| compound | space group | theory | total magnetic moment per atom [μB per atom] |
|---|---|---|---|
| triclinic Ag1 Cl4 Re1 | P-1, #2 | r2SCAN+rVV10 | 0.00 |
| orthorhombic Ge1 Mn1 Nb1 | Pnma, #62 | r2SCAN | 0.78 |